r2SCAN+rVV10 predicts that BaSnS3 (space group Pnma) has a unit-cell volume of 489.2 Å³ and a number of formula units Z of 4. r2SCAN+U+rVV10 gives Rb2Cu2MnCl6 (space group C2/m) a unit cell volume of 551.5 Å³ and a number of formula units Z of 2. PBEsol gives α-quartz GeO2 (space group P3221) a unit-cell volume of 122.6 Å³ and a number of atoms in the cell of 9. PET-OMat-S (machine-learned potential) predicts that ErOs2 (space group Fd-3m) has a cell volume V of 430.7 Å³ and a number of formula units Z of 8. PBEsol gives potassium lutetium sulfide (space group R-3m) a unit cell volume (hexagonal axes, Z = 3) of 288.1 Å³ and a volume per atom of 24.01 Å³. r2SCAN predicts that Sr2Pd4Al5 (space group Pnma) has a conventional cell volume of 868.1 Å³ and a number of formula units Z of 4. r2SCAN gives WMoB2 (space group I41md) a unit cell volume (16 atoms) of 165.0 Å³. r2SCAN predicts that CaAlLaGa (space group F-43m) has a unit cell volume (Z = 4) of 420.6 Å³. PBE predicts that Ti4MoCAs4 (space group P3m1) (remark: doubtful) has a unit cell volume of 156.4 Å³ and a number of atoms in the cell of 10. N12 gives BaMoPO6 (space group P312) a cell volume (Z = 1) of 120.6 Å³. SevenNet-0 (machine-learned potential) gives Fe2AlO4 (space group Imma) (remark: not the ground state) a unit-cell volume of 299.8 Å³, a number of formula units Z of 4 and a volume per atom of 10.71 Å³. PBEsol gives sodium antimonite (space group C2/c) a unit-cell volume of 241.6 Å³, a number of atoms in the cell of 16 and a volume per atom of 15.10 Å³. PBEsol predicts that ZrGaInAl (space group Pmmm) has a volume of the unit cell (Z = 1) of 74.28 Å³. r2SCAN+D4 predicts that magnesium selenide (space group P63mc) has a volume of the unit cell (Z = 10) of 520.9 Å³. r2SCAN+rVV10 gives Na2RuIrO6 (space group P-1) a cell volume of 243.6 Å³, a number of formula units Z of 2 and a volume per atom of 12.18 Å³. SevenNet-0+D3(BJ) (machine-learned potential) predicts that LiMgH3 (space group R3c) has a unit cell volume (hexagonal axes, Z = 6) of 267.4 Å³ and a volume per atom of 8.912 Å³. PET-MAD-S 1.6+D3(BJ) (machine-learned potential) predicts that CaMgPb2P4 (space group I-4) has a unit cell volume of 452.4 Å³, a number of atoms in the cell of 16 and a volume per atom of 28.27 Å³. LDA gives lithium (space group Fm-3m) a unit cell volume of 74.81 Å³ and a number of atoms in the cell of 4. PBE gives Ba2Rh9B6 (space group P6/mmm) a volume of the unit cell of 245.8 Å³ and a number of atoms in the cell of 17. HSE06 predicts that lead(II) oxide (space group P4/nmm) has a volume of the conventional unit cell (Z = 2) of 89.32 Å³. HSEsol gives K2MgSiS4 (space group C2) a volume of the unit cell of 424.5 Å³, a number of formula units Z of 2 and a volume per atom of 26.53 Å³. PET-MAD-S 1.6 (machine-learned potential) predicts that CaCdF4 (space group P4/mmm) has a cell volume (6 atoms) of 79.39 Å³ and a volume per atom of 13.23 Å³. r2SCAN gives Ba2SrMoO6 (space group C2/m) a volume of the unit cell of 315.4 Å³ and a number of formula units Z of 2. r2SCAN predicts that ReFeP (space group Pnma) has a cell volume (12 atoms) of 163.7 Å³. PBEsol gives SrCuH3 (space group Cmc21) a cell volume of 237.8 Å³ and a number of formula units Z of 4. SevenNet-l3i5 (machine-learned potential) gives Co2ZrSi6 (space group Immm) a cell volume V of 260.2 Å³ and a number of formula units Z of 2. CHGNet 0.3.0 (machine-learned potential) predicts that MoZrTi2O8 (space group P422) has a cell volume V (12 atoms) of 128.1 Å³ and a volume per atom of 10.67 Å³. LAK gives CuAu-I ordered InGaAs2 (space group P-4m2) a volume of the unit cell of 107.2 Å³ and a number of formula units Z of 1. PBEsol gives Ca2BiNbO6 (space group Amm2) a unit cell volume (20 atoms) of 417.3 Å³. PBEsol predicts that MgCu2TiSe4 (space group I-4) has a unit cell volume of 357.8 Å³, a number of formula units Z of 2 and a volume per atom of 22.37 Å³. SG4 gives TiW5 (space group P-3m1) a unit cell volume (Z = 1) of 93.64 Å³. PBEsol gives Cd4Hg2S3Se3 (space group Cm) a unit cell volume (24 atoms) of 638.0 Å³.